r2SCAN meta-GGA run on Y₃SnS₆ in Cmc2₁, No. 36 finished: convex hull distance ΔE_hull = 68 meV/atom, crystal binding energy relative to isolated atoms = 5.20 eV atom⁻¹, electronic DOS g(E_F) = 0.12 per eV per atom, unenhanced Sommerfeld coefficient γ = 2.8 mJ/(mol K²), crystallographic density D_x = 4.07 g cm⁻³, formation energy with SOC = -1.860 eV atom⁻¹
r2SCAN+rVV10 run on non-crystalline La₀.₄Al₀.₃₈Ge₀.₂₂O₁.₆₁ (remark: a learned potential made the glass) finished: S_vib at room temperature = 2.39 k_B per atom, zero point energy E_ZP = 72.1 meV/atom
r2SCAN meta-GGA run on BaZnOS in Cmcm, No. 63 finished: C_v(50 K) = 26.8 J/(mol K), C_v(100 K) = 56.8 J/(mol K), C_v(200 K) = 81.6 J/(mol K), C_v(298 K) = 90.0 J/(mol K), C_v(600 K) = 97.2 J/(mol K), C_v(1000 K) = 98.8 J/(mol K)
PET-OMAD-S (machine-learned potential) run on MgGeN₂ in R3̄m, No. 166 finished: isotropically averaged linear thermal expansion coefficient (TEC) at room temperature = 8.961 10⁻⁶/K, heat-capacity-weighted average of the mode Grüneisen parameters at room temperature = 1.624, constant-pressure heat capacity at room temperature = 73.84 J/(mol K), standard entropy at 298.15 K = 58.48 J/(mol K)
r2SCAN+rVV10, harmonic run on AlGe₂Bi in I4̄2d, No. 122 finished: r2SCAN ratio of the top to the bottom of the first phonon gap (1 if gapless) = 1.45, phonon zero-point energy computed with the r2SCAN functional = 32.2 meV/atom, phonon entropy at 298 K calculated with r2SCAN = 144.4 J/(mol K)
r2SCAN meta-GGA run on Hf₃NbZn₄ in P4/mmm, No. 123 finished: convex hull distance ΔE_hull = 71 meV/atom, crystal binding energy relative to isolated atoms = 4.09 eV atom⁻¹, electronic DOS g(E_F) = 0.24 per eV per atom, unenhanced Sommerfeld coefficient γ = 4.56 mJ/(mol K²), crystallographic density D_x = 10.71 g cm⁻³, formation energy with SOC = -0.162 eV atom⁻¹
r2SCAN+rVV10 run on Y₄BBr₆ in Pbam, No. 55 finished: convex hull distance ΔE_hull = 6 meV/atom, crystal binding energy relative to isolated atoms = 4.71 eV atom⁻¹, electronic DOS g(E_F) = 0.29 per eV per atom, unenhanced Sommerfeld coefficient γ = 7.4 mJ/(mol K²), crystallographic density D_x = 4.11 g cm⁻³
r2SCAN meta-GGA run on Ti₂VPtC in P4/mmm, No. 123 finished: convex hull distance ΔE_hull = 70 meV/atom, crystal binding energy relative to isolated atoms = 6.25 eV atom⁻¹, electronic DOS g(E_F) = 0.52 per eV per atom, unenhanced Sommerfeld coefficient γ = 6.15 mJ/(mol K²), crystallographic density D_x = 8.63 g cm⁻³, formation energy with SOC = -0.781 eV atom⁻¹